With r²SCAN, we obtain for germanium(IV) selenide (I-42d) a volume of the conventional unit cell of 338.4 Å³ and a number of formula units Z of 4. With GGA-PBE, we obtain for Sn4Ge3 (C2/m) a volume of the conventional unit cell of 356.5 Å³ and a number of atoms in the cell of 14. Calculations on Hf3Fe4LuO12 (Cmcm) with r2SCAN+U yield a volume of the conventional unit cell of 840.0 Å³, a number of formula units Z of 4 and a volume per atom of 10.50 Å³. Calculations on Ag3Sn2Si3P6 (I-43m) with HSEsol yield a volume of the conventional unit cell of 1094 Å³ and a number of formula units Z of 4. Calculations on Al2PdBaO5 (Pc) with r²SCAN yield a volume of the conventional unit cell (Z = 8) of 1044 Å³. With r2SCAN+rVV10, we obtain for Pb4HfS6 (R-3c) a volume of the conventional unit cell (hexagonal axes) of 1624 Å³ and a number of atoms in the cell of 66. Calculations on Hg2Cd2MgSe5 (C222_1) with HSE yield a volume of the conventional unit cell of 1145 Å³ and a number of formula units Z of 4. With r²SCAN, we obtain for W2Co5Al3 (R-3m) a volume of the conventional unit cell (hexagonal axes, 30 atoms) of 372.3 Å³ and a volume per atom of 12.41 Å³. Calculations on Cu4Ni (P4_2/m) with GGA-PBEsol yield a volume of the conventional unit cell of 222.0 Å³ and a number of formula units Z of 4. Calculations on Sb2Te2S (R3m) with PBE+D3(BJ) yield a volume of the conventional unit cell (hexagonal axes) of 426.5 Å³ and a number of atoms in the cell of 15. Calculations on PtNi (R-3m) with PET-OMat-S (machine-learned potential) yield a volume of the conventional unit cell (hexagonal axes, 6 atoms) of 80.77 Å³. With r2SCAN+rVV10, we obtain for tungsten(V) oxytrichloride (P4_2/mnm) a volume of the conventional unit cell (Z = 4) of 432.2 Å³ and a volume per atom of 21.61 Å³. With PBE+D3(BJ), we obtain for δ-HAlO2 (Pnnm) a volume of the conventional unit cell (8 atoms) of 55.72 Å³. With rev-vdW-DF2, we obtain for W4Se3Te5 (P3m1) a volume of the conventional unit cell of 282.1 Å³, a number of formula units Z of 1 and a volume per atom of 23.51 Å³. Calculations on YZrF7 (Cmcm) with r²SCAN yield a volume of the conventional unit cell of 631.1 Å³ and a number of formula units Z of 4. Calculations on BiSr3KO6 (C2) with r²SCAN yield a volume of the conventional unit cell of 394.0 Å³ and a number of atoms in the cell of 22.